Calculated properties

r2SCAN+rVV10 predicts that Sr4AuN2 in Cmcm has a plasma frequency of 2.39 eV, a rms Fermi velocity of 4.00 ×10⁵ m/s, a resistivity times mean free path of 35.4 ×10⁻¹⁶ Ω m², a lowest plasma frequency of 1.15 eV, a highest plasma frequency of 3.53 eV and a resistivity times mean free path along best axis of 16.2 ×10⁻¹⁶ Ω m².
r2SCAN+rVV10 predicts that CdAl in P6_3/mmc has a net moment of 0.0 μB per atom.
r2SCAN+rVV10 gives a-Hf0.69Nb0.25Bi0.06O2.095 (remark: a learned potential made the glass; this method failed its lab check; its conductivities tend to be low) a Allen-Feldman thermal conductivity (100 K) of 0.362 W/(m K), a Allen-Feldman thermal conductivity (150 K) of 0.500 W/(m K), a Allen-Feldman thermal conductivity (200 K) of 0.608 W/(m K), a Allen-Feldman thermal conductivity (250 K) of 0.688 W/(m K), a Allen-Feldman thermal conductivity (400 K) of 0.823 W/(m K) and a Allen-Feldman thermal conductivity (500 K) of 0.865 W/(m K).
SCAN predicts that a neutral vacant Na site (VNa) in a sheet of NaTaOCl4 (28-atom cell) has a computed widest gap near the Fermi level of 3.181 eV and a computed gap between filled and empty levels of 0.000 eV.
r2SCAN gives the (11-20) surface of BiAlF6 in R-3 (ending in F over 2 F) a surface energy of 0.6 J/m².
r2SCAN predicts that RbPuF5 in C2/c has a nearest neighbours (Pu–F) of 2.10 Å and a nearest neighbours (Rb–F) of 2.76 Å.
r2SCAN predicts that Hf2Co3Ni in R-3m has an absorption of a small sphere in water (400 to 700 nm) of 12 μm²/μm³ and an absorption of a small sphere in water (700 to 1350 nm) of 3.4 μm²/μm³.
r2SCAN gives HfTiS3Se in Pm (+0.5% biaxial strain in the (100) plane) a computed band gap of 0.4 eV.